Calculated properties

DFT (LDA) gives a neutral Ge vacancy defect ($\mathrm{Vac_{Ge}}$) (site 3 of 3) in Ge$_3$Si$_6$C (Imm2) (supercell size: 50 atoms) (remark: doubtful: the average over energy may be far from the value at the Fermi level itself, and can even change the other way) a density of states within about 0.4 eV of the Fermi level of 0.079 states/eV per atom.